DFT results

compound & space group & system & functional & remark & result \\
\hline
ordered ScHf₀.₅Zr₀.₅N₂ & No. 123 & (1+1) SL & optB88-vdW & - & calculated band-gap energy 0.00 eV \\
(001) YMnGe surface & No. 129 & 14.3 Å thick & hybrid DFT (HSE06) & - & magnetic moment 1.23 Bohr magnetons per atom \\
Rb₂PdH₄ & No. 136 & - & optB86b-vdW & - & formation energy per atom -0.30 eV per atom \\
(100) HfAuAg surface & No. 129 & 8.6 Å thick & HISS+SOC & doubtful: it includes the strain energy of another functional's geometry & surface energy 1.70 J/m^2 \\
NbCuAl & No. 107 & - & DFT (r2SCAN) & - & ε′(633 nm) 1.1; imaginary part of the relative permittivity at 633 nm 20 \\
Mo₁₅Se₁₉ & No. 167 & - & DFT (r2SCAN) & - & average Bader volume per Mo atom 14.1 Å³; average Bader volume per Se atom 29.3 Å³ \\
Na₃Mn₂US₆ & No. 12 & - & DFT (r2SCAN) & - & magnetic moment 0.08 Bohr magnetons per atom \\
Ca2Au7Zn2 & C2/m & - & DFT (r2SCAN) & - & ε′(633 nm) -14; imaginary part of the relative permittivity at 633 nm 11 \\
K₂Pm₂ZrS₆ & No. 12 & - & r²SCAN+rVV10 & 4f levels left out & energy above the convex hull 28 meV per atom; theoretical density 3.55 g/cm3 \\
Ti3Pt2Ga2 & C2/m & - & DFT (r2SCAN) & - & average Bader volume per Ti atom 10.8 Å³; average Bader volume per Pt atom 22.9 Å³; average Bader volume per Ga atom 16.0 Å³ \\
CaYCuSe₂S & No. 63 & - & DFT (r2SCAN) & - & Ca-site V_zz -1.36 ×10²¹ V/m²; η_Q(Ca) 0.87; Ca quadrupolar coupling magnitude 1.34 MHz; Ca NQR frequency ν_NQR (highest line) 0.264 MHz; Y-site V_zz 0.89 ×10²¹ V/m²; η_Q(Y) 0.11 \\
BaSr₃Sb₂O & No. 107 & - & r²SCAN+rVV10 and r²SCAN & - & elastic tensor component C11 88.3 GPa; elastic tensor component C12 25.1 GPa; elastic tensor component C13 23.2 GPa; elastic tensor component C33 64.2 GPa; elastic tensor component C44 23.2 GPa; elastic tensor component C66 38.7 GPa \\
BaZnSb2 & I4/mmm & - & r²SCAN+rVV10 & - & interband ε_2 averaged over 800–2500 nm 7.7 \\
BaPdO₃ & No. 182 & - & DFT (r2SCAN) & doubtful & m_e* 2.00 m_e \\
AgIn₂F₇ & No. 166 & - & DFT (r2SCAN) & - & m_e* 0.43 m_e \\
ordered Rb₀.₂₅Li₀.₇₅ZnF₃ & No. 204 & - & DFT (r2SCAN) & - & NN Li–F separation 1.98 Å; NN Zn–F separation 2.04 Å; NN Rb–F separation 2.78 Å \\
LaMoO₄Br & No. 7 & - & DFT (r2SCAN) & - & energy above the convex hull 0.0 meV per atom; cohesive energy of the solid 5.87 eV per atom; theoretical density 5.37 g/cm3 \\
V₇Al & No. 166 & - & DFT (r2SCAN) & metallic, and in good metals electrons carry most of the heat & K/G 2.38; longitudinal sound velocity v_L 5.80 km/s; transverse elastic wave velocity v_t 3.01 km/s; mean acoustic wave velocity 3.37 km/s; Debye temperature θ_D 420 K; minimal lattice thermal conductivity (k_min) 1.2 W/(m·K) \\
MgTiZn₆ & No. 123 & - & DFT (r2SCAN) & - & Ti quadrupolar coupling magnitude 1.02 MHz; Ti NQR frequency ν_NQR (highest line) 0.219 MHz \\
K₂CdSiTe₄ & No. 42 & - & PET-MAD-S 1.6 (machine-learned potential) & - & Voigt–Reuss–Hill shear modulus 11.61 GPa; Hill Young's modulus E_H 29.01 GPa; maximum phonon frequency at Γ (simulation cell) 373.9 cm⁻¹; E_rel (reference: I-42m ordering, 100% unlike pairs) 29.23 meV per atom; ν_H 0.249; longitudinal wave speed c_L in a polycrystal 2.753 km/s \\
HfNiSi & No. 62 & - & DFT (r2SCAN) & - & R at λ = 450 nm 45 %; R at λ = 550 nm 51 %; R at λ = 633 nm 54 %; R at λ = 650 nm 55 % \\
V5P3 & P63/mcm & Sb substituting for P, 1 in 12 & hybrid DFT (HSE06) & - & N(E) within ~0.4 eV of E_F 0.545 states/eV per atom \\
Hf₃ZrCN₂ & No. 107 & lattice fixed to that of Hf₃NbCN₂ & DFT-PBEsol & - & bulk resistivity at room temperature 29.4 uOhm cm \\
HfSnS₂Se₂ & No. 8 & -4.5% uniaxial strain parallel to [001] & r²SCAN+D3(BJ) & without LO-TO splitting & top zone-centre optical mode 329 cm⁻¹ \\
AgCdSb & F-43m & - & r²SCAN+rVV10 & - & bulk modulus 72 GPa \\
C₁₄H₆CoKN₂O₈ & No. 88 & - & r²SCAN+rVV10 & - & number of 3p electrons per potassium atom in filled states 6.0; barycentre of the filled part of the K 3p band referenced to the valence band edge E_v -11.52 eV; number of 3d electrons per cobalt atom in filled states 7.3; barycentre of the filled part of the Co 3d band referenced to the valence band edge E_v -1.31 eV; number of 2p electrons per carbon atom in filled states 2.5; barycentre of the filled part of the C 2p band referenced to the valence band edge E_v -5.55 eV \\
CaAcZnGa & No. 216 & - & DFT (r2SCAN) & - & ε′(633 nm) -3.4; imaginary part of the relative permittivity at 633 nm 27 \\
Ca₅ZnO₆ & No. 12 & Ni incorporated on the Zn sublattice & r²SCAN with HSE06 band edges & - & full width at half maximum of the emission band at 300 K for electron capture at charge +1 0.77 eV \\
H3B3O6 & Pnma & - & r²SCAN+rVV10 & - & elastic tensor component C11 78.5 GPa; elastic tensor component C12 7.8 GPa; elastic tensor component C13 39.1 GPa; elastic tensor component C22 26.8 GPa; elastic tensor component C23 -1.3 GPa; elastic tensor component C33 64.7 GPa \\
IrO₃ & No. 167 & - & DFT (r2SCAN) & - & light transmittance τ_v of a 10 nm layer 42 %; width of the hyperbolic frequency range 0.00 eV; interband ε_2 averaged over 800–2500 nm 36 \\
Pt₃In₈Ga & No. 221 & - & DFT (r2SCAN) & - & ħω_p (intraband, unscreened) 5.98 eV; lowest bulk plasmon energy 12.41 eV; localised surface plasmon Q factor (−ε_1/ε_2) for 633 nm light 0.18; solar absorptivity of the opaque material 29 %; light transmittance τ_v of a 10 nm layer 19 %; interband ε_2 averaged over 800–2500 nm 43 \\
Cr₂NiB₂ & No. 71 & - & DFT (r2SCAN) & - & K/G 1.23; longitudinal sound velocity v_L 8.17 km/s; transverse elastic wave velocity v_t 5.10 km/s; mean acoustic wave velocity 5.62 km/s; Debye temperature θ_D 802 K; minimal lattice thermal conductivity (k_min) 2.3 W/(m·K) \\